Within r2SCAN, MgHfZrCu (P4mm) is found to have a lightness in the CIE L*a*b* color space of 81, a colour parameter a* of 3, a yellowness (b*) of -1 and a CIELAB chroma C* of 3.
the potassium lithium zinc telluride KLiZnTe₂ (I-4m2, no. 119) was studied in PET-OMAD-S (machine-learned potential), where its G_Hill equals 10.80 GPa, its Young's modulus (Voigt–Reuss–Hill average) equals 27.93 GPa, its c11 equals 54.30 GPa, its c12 equals 7.02 GPa, its c13 equals 11.64 GPa and its c33 equals 35.86 GPa.
the molybdenum selenide MoSe₂ (P2₁/m, no. 11) (-2.4% biaxial strain in the (001) plane) was studied in HSE06+D3(BJ), where its theoretical VBM–CBM gap equals 0.00 eV. In experiments on unstrained MoSe2 (P63/mmc), the band gap is 1.06 eV (single crystal, indirect, photocurrent spectroscopy).
the calcium gallium germanide Ca₃Ga₂Ge₂ (Immm, no. 71) was studied in r2SCAN, where its fraction of daylight transmitted by a 10-nm-thick film equals 27 %, its width of the hyperbolic region equals 0.63 eV and its average interband contribution to Im(ε) in the 800–2500 nm range equals 8.7.
The point defect Zr_Bi in BiSnBS₄ (P2₁, no. 4) (in the growth that favours it most) was studied in r2SCAN+rVV10 with HSE06 band edges, where its charge-state +1 formation energy (E_F at the VB maximum) equals 0.39 eV, its charge-state -1 formation energy (E_F at the VB maximum) equals 3.40 eV, its charge-state -2 formation energy (E_F at the VB maximum) equals 5.37 eV and its charge-state -3 formation energy (E_F at the VB maximum) equals 7.42 eV.
Pb₂Fe₂OS₂F₂ (I4/mmm, no. 139) (-2% biaxial strain in the (001) plane) was studied in HSE06, where its mean atomic volume equals 16.5 Å3/atom.
Within r2SCAN and HSE06, the calcium ruthenium fluoride CaRuF₆ (R-3, no. 148) is found to have an ε_s of 5.1.
Y3SbAs2 (P-3m1) was studied in r2SCAN+rVV10, where its Y 4d PDOS at E_F (states/eV/Y atom) equals 0.13, its Sb 5s PDOS at E_F (states/eV/Sb atom) equals 0.00, its Sb 5p PDOS at E_F (states/eV/Sb atom) equals 0.16, its As 4s PDOS at E_F (states/eV/As atom) equals 0.00 and its As 4p PDOS at E_F (states/eV/As atom) equals 0.064.
the La-Co-Rh compound La₈CoRh₃ (R-3m, no. 166) was studied in r2SCAN, where its La 5d electron count per atom (filled states) equals 2.1, its barycentre of the filled part of the La 5d band referenced to the Fermi energy equals -1.70 eV, its La 4f electron count per atom (filled states) equals 0.2, its barycentre of the filled part of the La 4f band referenced to the Fermi energy equals -1.93 eV, its Co 3d electron count per atom (filled states) equals 8.0 and its barycentre of the filled part of the Co 3d band referenced to the Fermi energy equals -1.63 eV.
the calcium rhodium iridium antimonide Ca₂RhIr₃Sb₄ (P-4m2, no. 115) was studied in r2SCAN, where its Ca 3d PDOS at E_F (states/eV/Ca atom) equals 0.28, its Rh 4d PDOS at E_F (states/eV/Rh atom) equals 0.64, its Ir 5d PDOS at E_F (states/eV/Ir atom) equals 0.42, its Sb 5s PDOS at E_F (states/eV/Sb atom) equals 0.022 and its Sb 5p PDOS at E_F (states/eV/Sb atom) equals 0.30.
tetragonal CuGaTe₂(103)/tetragonal AgAlSe₂(103) was studied in r2SCAN+rVV10 with HSE06 band edges (remark: not checked against measurements), where its valence-band edge of CuGaTe₂ above that of AgAlSe₂ equals 1.22 eV and its conduction-band edge of CuGaTe₂ above that of AgAlSe₂ equals 0.10 eV.
Within r2SCAN+rVV10, amorphous As24Sb24Te29Se23 (remark: a learned potential made the glass) is found to have a volumetric mass density of 5.38 g/cm^3.
the rubidium silver zirconium selenide RbAgZrSe₃ (P2₁/m, no. 11) was studied in r2SCAN+rVV10, where its Rb 4p electron count per atom (filled states) equals 6.0, its centre of gravity of the occupied Rb 4p states with respect to the top of the valence band equals -11.12 eV, its Ag 4d electron count per atom (filled states) equals 9.8, its centre of gravity of the occupied Ag 4d states with respect to the top of the valence band equals -4.27 eV, its Zr 4d electron count per atom (filled states) equals 2.7 and its Se 4p electron count per atom (filled states) equals 4.8.
Y(CN₂)F (Cmcm, no. 63) was studied in r2SCAN, where its B_0 equals 90 GPa.
Within HSE06+SOC, electrons in CaSi2B2O8 (P-1) is found to have a thermopower S with 1e+18 carriers/cm³ at 300 K of -477 μV K⁻¹, a thermopower S with 1e+19 carriers/cm³ at 300 K of -282 μV K⁻¹, a thermopower S with 1e+20 carriers/cm³ at 300 K of -118 μV K⁻¹ and a thermopower S with 1e+21 carriers/cm³ at 300 K of -46 μV K⁻¹.
Within r2SCAN, the Ca-Pd-Pb compound CaPdPb (P-62m, no. 189) is found to have an average net Bader charge per Ca atom of 1.37 e, an average net Bader charge per Pd atom of -1.00 e and an average net Bader charge per Pb atom of -0.37 e.